At the the study of a defect in DD-RSH-CAM (on r2SCAN+rVV10's structures) level, the P interstitial (P_i) in Sb16Se21S3 (space group #2) shows a defect's donor level by DD-RSH-CAM, below the conduction-band bottom of 0.55 eV and a defect's acceptor level by DD-RSH-CAM, above the valence-band top of 0.88 eV.